Computed values

DFT-r2SCAN predicts that Sr2HIO6 (space group P1) has an energy above the convex hull of 19 meV per atom, an E_coh per atom of 4.17 eV atom⁻¹, a density ρ of 5.01 g cm⁻³ and a formation enthalpy with spin-orbit coupling of -1.739 eV atom⁻¹. r2SCAN + spin-orbit coupling gives electrons as charge carriers in Zn3GaB6PO12 (space group R3m, No. 160) a Seebeck coefficient at 300 K and a carrier concentration of 1e+18 cm⁻³ of -425 μV K⁻¹, a Seebeck coefficient at 300 K and a carrier concentration of 1e+19 cm⁻³ of -233 μV K⁻¹, a Seebeck coefficient at 300 K and a carrier concentration of 1e+20 cm⁻³ of -82 μV K⁻¹ and a Seebeck coefficient at 300 K and a carrier concentration of 1e+21 cm⁻³ of -35 μV K⁻¹. HSE06 + spin-orbit coupling gives holes in TiGeO4 (space group P21/c) a Seebeck coefficient at 300 K and a carrier concentration of 1e+18 cm⁻³ of 554 μV K⁻¹, a Seebeck coefficient at 300 K and a carrier concentration of 1e+19 cm⁻³ of 357 μV K⁻¹, a Seebeck coefficient at 300 K and a carrier concentration of 1e+20 cm⁻³ of 172 μV K⁻¹ and a Seebeck coefficient at 300 K and a carrier concentration of 1e+21 cm⁻³ of 48 μV K⁻¹. DFT-r2SCAN gives FePd3Au2 (space group Cmmm, No. 65) a closest Fe–Pd contact distance of 2.64 Å and a closest Pd–Au contact distance of 2.69 Å. DFT-r2SCAN gives CaRhB4 (space group Cmmm, No. 65) an EFG Vzz (Ca) of 0.72 ×10²¹ V/m², an EFG asymmetry parameter η at the Ca site of 0.21, a Ca quadrupolar coupling constant CQ (absolute value) of 0.713 MHz, a max. NQR freq. (Ca) of 0.152 MHz, an EFG Vzz (Rh) of 7.95 ×10²¹ V/m² and an EFG asymmetry parameter η at the Rh site of 0.36. DFT-r2SCAN gives Hf5Co3 (space group P63/mcm, No. 193) a P(EF) of 1 %. DFT-r2SCAN gives MgCdZn2O4 (space group I-42m) (at 300 K) a lattice thermal conductivity along the a axis within a single 100 nm grain of 7.7 W/m-K, an intragrain lattice thermal conductivity along b for a grain size of 100 nm of 7.7 W/m-K and a grain-interior phonon thermal conductivity parallel to c at 100 nm grain size of 5.8 W/m-K. TASK predicts that Cd replacing In (site 1 of 5) in Au4In5Sn3 (space group R3m, No. 160) (20% Cd) has an average DOS within approximately ±0.4 eV of the Fermi level of 0.295 states/eV per atom. r2SCAN+rVV10 predicts that TlZnInBr4 (space group P21/m, No. 11) has an EFG Vzz (Tl) of -7.92 ×10²¹ V/m², an EFG asymmetry parameter η at the Tl site of 0.78, an EFG Vzz (Zn) of 0.93 ×10²¹ V/m², an EFG asymmetry parameter η at the Zn site of 0.64, a Zn quadrupolar coupling constant CQ (absolute value) of 2.76 MHz and a max. NQR freq. (Zn) of 0.774 MHz. r2SCAN shifted to the HSE06 gap predicts that Na3Sc3ZrSe8 (space group R-3m, No. 166) has a RI (long-wavelength limit) of 2.59, an ε_inf of 6.70, a real part of the complex refractive index at 589 nm of 2.98, a Δn(λ → ∞) of 0.295, a birefringence Δn at 589 nm of 0.573 and a photon energy hν at the 1 per micron onset of direct absorption of 2.01 eV. DFT-r2SCAN predicts that SrGe(PO4)2 (space group C2/c, No. 15) (at 300 K) has a median MFP of heat-carrying phonons of 21 nm, a median heat-carrier speed of 3.1 km/s and a thermal-conductivity-weighted median phonon lifetime of 6.3 ps. DFT-r2SCAN predicts that RbNaTiF6 (space group P312, No. 149) has an EFG Vzz (Rb) of -2.29 ×10²¹ V/m², an EFG asymmetry parameter η at the Rb site of 0.00, a Rb quadrupolar coupling constant CQ (absolute value) of 7.40 MHz, a max. NQR freq. (Rb) of 3.70 MHz, an EFG Vzz (Na) of 0.69 ×10²¹ V/m² and an EFG asymmetry parameter η at the Na site of 0.00. r2SCAN with HSE06 band edges predicts that antisite Ti on the Pb sublattice in tetragonal lead titanate (remark: further charges may be stable) has a zero-phonon transition energy for hole capture by the q = +1 defect of 1.79 eV, a structural relaxation energy after a defect of charge +1 captures a hole of 0.87 eV, an average phonon energy for hole capture in charge state +1 of 68 meV, a lower bound on the electron–phonon coupling strength (Huang–Rhys S) for hole capture at defect charge +1 of 12.8 and a vertical emission energy for radiative hole capture by the +1 state of 0.92 eV. r2SCAN+U gives the (100) surface of MnOF (space group C2/m) (ending in F over Mn2O2) a surface energy per unit area of 0.30 J/m2. HSE06 + spin-orbit coupling gives electrons in Rb2Se2 (space group P-62m) a Seebeck coefficient at 600 K and a carrier concentration of 1e+18 cm⁻³ of -584 μV K⁻¹, a Seebeck coefficient at 600 K and a carrier concentration of 1e+19 cm⁻³ of -388 μV K⁻¹, a Seebeck coefficient at 600 K and a carrier concentration of 1e+20 cm⁻³ of -209 μV K⁻¹ and a Seebeck coefficient at 600 K and a carrier concentration of 1e+21 cm⁻³ of -92 μV K⁻¹. rVV10 gives Sr2CdI6 (space group P-31m, No. 162) (at 4.5 GPa) a volume per atom of 35.7 Å³/atom. r2SCAN+rVV10 gives C24H24CuN6O8S2 (space group P-1, No. 2) a CBM effective mass of 14.00 m_0. DFT-PBEsol gives HfAu4Hg (space group C2/m, No. 12) a K0 of 138 GPa. DFT-r2SCAN gives Cs2KCrBrCl5 (space group I4mm, No. 107) a volume per atom of 31.2 Å³/atom. DFT-PBEsol predicts that SrAg3 (space group P63/mmc, No. 194) has a Debye temperature ΘD from the average sound velocity of 182.7 K. DFT-r2SCAN predicts that the (110) facet of La5Ni6In11 (space group Cmmm, No. 65) (top layer half a layer of In, then La and Ni) has a work function φ of 3.26 eV. DFT-r2SCAN predicts that TaW3Se8 (space group P-6m2) (+0.8% biaxial strain in the (0001) plane) has an average DOS within approximately ±0.4 eV of the Fermi level of 0.201 states/eV per atom. r2SCAN+rVV10 gives RbAg2U2S6 (space group P-1) a net magnetic moment μ of 0.00 μB per atom. PET-OMat-S (machine-learned potential) gives MoRu2 (space group C2/m, No. 12) (+1% uniaxial strain along [100]) a ΔE vs. the undeformed cell of 1.426 meV per atom and a σ_uniaxial (tensile > 0) of 3.110 GPa. MS-B86bl predicts that ZrTiAg8 (space group C2/m, No. 12) has a volume per atom of 17.5 Å³/atom. DFT-r2SCAN predicts that Fe4GaAl5 (space group Pmmm, No. 47) has a C44 of 112 GPa, a C55 of 97.7 GPa and a C66 of 127 GPa. r2SCAN shifted to the HSE06 gap predicts that Ca2GaNbO6 (space group C2/m) has a real part of the refractive index for E ∥ b at 589 nm of 2.09, a refractive index for 589 nm light polarised parallel to the a-axis of 2.11 and an index of refraction at 589 nm for light polarized perpendicular to the ab-plane of 2.11. vdW-DF2 predicts that Zr4Mo4SiGe3 (space group Pm, No. 6) (remark: doubtful: it includes the strain energy of another functional's geometry) has a formation enthalpy of -0.39 eV atom⁻¹. PBE0 gives Al replacing Hf neighboring Al replacing Hf in ferroelectric orthorhombic hafnium oxide an Eb (energy released on pairing) for Al_Hf′ + Al_Hf′ → (Al_Hf-Al_Hf)′′ of 0.14 eV. r2SCAN+rVV10 predicts that sodium tetrafluoroantimonate (NaSbF4) (space group P21/c, No. 14) has an average Bader volume of Na of 8.3 Å^3, an average Bader volume of Sb of 19.0 Å^3 and an average Bader volume of F of 15.2 Å^3. DFT-r2SCAN predicts that NaClF5 (space group Cmcm) has a bandwidth of hyperbolic dispersion of 2.37 eV and an interband ε2 averaged over 800–2500 nm of 0.00. DFT-PBEsol gives MgCu2SiSTe3 (space group Cm, No. 8) (remark: doubtful) a total (electronic + ionic) dielectric constant of 12.2.